{"formula": "monoclinic Rh2ZnAl8", "sg": "No. 12", "xc": "DFT-r2SCAN", "conventional cell volume (22 atoms) [Å³]": 335.9}
{"formula": "L11 PtCu", "xc": "DFT-r2SCAN", "unit cell volume (hexagonal axes, 6 atoms) [Å³]": 81.68, "volume per atom [Å³]": 13.61}
{"formula": "monoclinic GaAlS3", "sg": "No. 9", "xc": "DFT-r2SCAN", "volume of the conventional unit cell [Å³]": 439.2, "number of atoms in the cell": 20}
{"formula": "hexagonal boron oxide", "sg": "No. 189", "xc": "DFT-PBE", "unit-cell volume (15 atoms) [Å³]": 425.6}
{"formula": "triclinic PdSe2Br6", "sg": "No. 2", "xc": "r2SCAN+rVV10", "cell volume (9 atoms) [Å³]": 271.5, "volume per atom [Å³]": 30.17}
{"formula": "tetragonal SrFe2SiP", "sg": "No. 107", "xc": "DFT-PBEsol", "unit-cell volume (Z = 2) [Å³]": 157.8}
{"formula": "rhombohedral Ga3B2As4Sb", "sg": "No. 160", "xc": "DFT-PBE", "unit cell volume (hexagonal axes, 30 atoms) [Å³]": 624.4}
{"formula": "orthorhombic Gd2B3C2", "sg": "No. 65", "xc": "MACE-MPA-0 (machine-learned potential)", "unit-cell volume [Å³]": 176.1, "number of formula units Z": 2}
{"formula": "triclinic Ca4TiN4", "sg": "No. 2", "xc": "DFT-r2SCAN", "volume of the conventional unit cell (18 atoms) [Å³]": 282.1}
{"formula": "triclinic copper tungstate", "sg": "No. 2", "xc": "DFT-r2SCAN", "unit cell volume (12 atoms) [Å³]": 170.4}
{"formula": "tetragonal hafnium silicate", "sg": "No. 115", "xc": "DFT-PBE", "unit-cell volume (Z = 1) [Å³]": 62.29, "volume per atom [Å³]": 10.38}
{"formula": "CuPS", "sg": "Pnma", "xc": "DFT-r2SCAN", "cell volume (12 atoms) [Å³]": 207.4, "volume per atom [Å³]": 17.28}
{"formula": "orthorhombic Sn2GeSi5", "sg": "No. 35", "xc": "DFT-r2SCAN", "unit-cell volume [Å³]": 379.9, "number of formula units Z": 2}
{"formula": "rhombohedral LiAlPb2O6", "sg": "No. 146", "xc": "SevenNet-l3i5 (machine-learned potential)", "unit cell volume (hexagonal axes, Z = 3) [Å³]": 358.1}
{"formula": "tetragonal Mn3WN4", "sg": "No. 121", "xc": "DFT-r2SCAN", "cell volume V (Z = 2) [Å³]": 199.7}
{"formula": "Ga7AlSb3As5", "sg": "Pm", "xc": "DFT-PBEsol", "unit cell volume [Å³]": 397.2, "number of atoms in the cell": 16}
{"formula": "orthorhombic FeCu2In4", "sg": "No. 69", "xc": "DFT-PBEsol", "cell volume V (28 atoms) [Å³]": 495.3}
{"formula": "trigonal Ni2Ga2Pb", "sg": "No. 164", "xc": "DFT-r2SCAN", "unit cell volume [Å³]": 80.68, "number of atoms in the cell": 5}
{"formula": "Ti8PbGe3", "sg": "Imm2", "xc": "PET-MAD-S 1.6 (machine-learned potential)", "conventional cell volume [Å³]": 397.9, "number of formula units Z": 2}
{"formula": "perovskite barium stannate", "xc": "DFT-PBEsol", "cell volume (5 atoms) [Å³]": 70.11}
{"formula": "CsPH2", "sg": "P21/m", "xc": "DFT-r2SCAN", "unit cell volume [Å³]": 213.2, "number of formula units Z": 2, "volume per atom [Å³]": 26.65}
{"formula": "trigonal ZnGa2GeO6", "sg": "No. 164", "xc": "SevenNet-l3i5+D3(BJ) (machine-learned potential)", "cell volume V [Å³]": 113.8, "number of formula units Z": 1}
{"formula": "pyrite-type SiN2", "xc": "PET-MAD-S 1.6 (machine-learned potential)", "cell volume V (Z = 4) [Å³]": 88.04}
{"formula": "Pt3Hg", "sg": "Pm-3m", "xc": "PET-OMAD-S (machine-learned potential)", "volume of the conventional unit cell [Å³]": 63.99, "number of atoms in the cell": 4}
{"formula": "rhombohedral CdZnS2", "sg": "No. 160", "xc": "DFT-PBE", "unit cell volume (hexagonal axes) [Å³]": 275.4, "number of formula units Z": 3}
{"formula": "hexagonal LiBaAs", "sg": "No. 187", "xc": "AM05", "conventional cell volume (Z = 1) [Å³]": 79.81}
{"formula": "Fe6NiPt5", "sg": "Immm", "xc": "DFT-r2SCAN", "cell volume (24 atoms) [Å³]": 324.0, "volume per atom [Å³]": 13.50}
{"formula": "triclinic YAgTa2Te6", "sg": "No. 2", "xc": "r2SCAN+rVV10", "cell volume V (Z = 6) [Å³]": 1697, "volume per atom [Å³]": 28.28}
{"formula": "rhombohedral tetraarsenic trisulfide", "sg": "No. 166", "xc": "DFT (LDA)", "remark": "doubtful: it relaxed to a cell whose proportions differ from the given one's by over 8%", "unit cell volume (hexagonal axes) [Å³]": 415.9, "number of atoms in the cell": 21, "volume per atom [Å³]": 19.81}
{"formula": "orthorhombic FeHfF6", "sg": "No. 71", "xc": "r2SCAN+U", "unit cell volume (16 atoms) [Å³]": 268.8}
{"formula": "monoclinic RbNa3Tl2I6", "sg": "No. 12", "xc": "r2SCAN+rVV10", "cell volume [Å³]": 916.6, "number of atoms in the cell": 24}
{"formula": "Nb2CrMnP2", "sg": "Pmn21", "xc": "SevenNet-l3i5 (machine-learned potential)", "volume of the unit cell (12 atoms) [Å³]": 161.5}